DFT results

T2-MgAl2C2 in P-3m1, (0001) surface by r²SCAN -> surface ionization energy 4.01 eV
Ca2ZrO4 in Pbam, (100) surface, 8.5 Å film by HSE -> surface electron affinity 3.02 eV
CaCuAuSn₂ in #1 by r²SCAN -> volume 22.8 Å³ per atom
SrZnTi2N4 in P4mm by r²SCAN-L -> volume 13.5 Å³ per atom
CaLaPdGe₂ in #12 by r²SCAN -> mean interband ε2 from 800 to 2500 nm 22
Fe₃CoNi₆ (010) surface in #11, t_film = 4.0 Å by r²SCAN -> density of states within about 0.2 eV of the Fermi level 0.742 states/eV per atom, spin polarisation near the Fermi level -59.31 %, largest spin moment on one atom 3.205 μB
KHg₂AlSe₄ in #23 by r²SCAN+rVV10 -> quadrupole coupling size (Al) 1.00 MHz, highest NQR line (Al) 0.268 MHz, field gradient Vzz (Se) 29.5 ×10²¹ V/m², field gradient's asymmetry (Se) 0.85
BaPt₂Sb₂ in #12 by r²SCAN+rVV10 -> formation energy -0.90 eV per atom
TbMn₄Si₂ in #136 by r²SCAN -> shear modulus 66 GPa, Young's modulus 156 GPa
Zr₂Fe₂In in #65 by r²SCAN -> bulk modulus 107 GPa
Ca3Zn2Ga in P4/mmm, +0.5% biaxial strain in the (100) plane by HISS -> calculated band gap 0.00 eV
CuAgMgSiSe₂Te₂ in #5 by LDA -> calculated band gap 0.26 eV